## SrMg₂PAs [Cm]
vdW-DF results
unit cell volume: 254.2 Å³
number of atoms in the cell: 10

## CsCl-type AuZn
WC results
unit cell volume: 30.88 Å³
number of formula units Z: 1

## Zr8N5 [R-3m]
r²SCAN results
unit cell volume (hexagonal axes): 583.4 Å³
number of atoms in the cell: 39

## Cu₂Ag [Fd3̄m]
PET-OMat-S (machine-learned potential) results
unit cell volume (24 atoms): 335.1 Å³

## SiO2 [I41/amd]
MACE-MPA-0 (machine-learned potential) results
unit cell volume (12 atoms): 107.2 Å³

## Li2WS3 [R-3c]
GGA-PBEsol results
unit cell volume (hexagonal axes): 534.8 Å³
number of atoms in the cell: 36

## ordered Sr₀.₅Ca₀.₅NbB₄ [Immm]
GGA-PBEsol results
unit cell volume: 255.1 Å³
number of atoms in the cell: 24

## ZnInGaO₄ [R3m]
r²SCAN results
unit cell volume (hexagonal axes, Z = 3): 244.4 Å³

## AlB2-type MoB₂
GGA-PBEsol results
unit cell volume (3 atoms): 25.86 Å³

## CaMg₂Pt₂ [P4/mbm]
r²SCAN results
unit cell volume (Z = 2): 181.5 Å³
volume per atom: 18.15 Å³

## RhIrSn2 [P-3m1]
r²SCAN results
unit cell volume (Z = 1): 76.96 Å³

## Ge₆Si₆PoS₂₃ [P1]
r2SCANh results
unit cell volume: 859.3 Å³
number of formula units Z: 1
volume per atom: 23.87 Å³

## FeS [P4₂/mnm]
r2SCAN+rVV10 results
unit cell volume: 148.6 Å³
number of formula units Z: 4

## NbNi₄Al [F4̄3m]
GGA-PBEsol results
unit cell volume: 289.9 Å³
number of formula units Z: 4

## Cu₃AlSiSe₅ [Cc]
HSE results
unit cell volume: 861.2 Å³
number of atoms in the cell: 40
volume per atom: 21.53 Å³

## TiMoSe4 [P-6m2]
DFT-LDA results
unit cell volume (6 atoms): 118.6 Å³

## In₇N₃As₃Sb [Imm2]
r2SCAN+D3(BJ) results
unit cell volume (28 atoms): 632.9 Å³
volume per atom: 22.60 Å³

## Gd₂O₃ [Ia3̄]
r²SCAN results
unit cell volume: 1260 Å³
number of formula units Z: 16
volume per atom: 15.75 Å³

## AuNiBi₂ [P3̄m1]
vdW-DF-C09 results
unit cell volume: 89.73 Å³
number of formula units Z: 1
volume per atom: 22.43 Å³

## B₃As₂Sb [Cm]
GGA-PBE results
unit cell volume: 370.0 Å³
number of formula units Z: 4

## ordered Mg₀.₅Zn₀.₅Ga₂O₄ [F4̄3m]
SevenNet-0+D3(BJ) (machine-learned potential) results
unit cell volume: 593.4 Å³
number of atoms in the cell: 56
volume per atom: 10.60 Å³

## GeAl [Cmmm]
PET-OMAD-S (machine-learned potential) results
unit cell volume (4 atoms): 69.91 Å³
volume per atom: 17.48 Å³

## BaSr₃SeTe₃ [Amm2]
GGA-PBEsol results
unit cell volume: 575.1 Å³
number of formula units Z: 2

## C₁₀H₄Cl₂N₄Te₄ [P2₁/c]
PET-OMat-S+D3(BJ) (machine-learned potential) results
remark: doubtful: it relaxed to a cell whose proportions differ from the given one's by over 8%
unit cell volume: 709.5 Å³
number of atoms in the cell: 48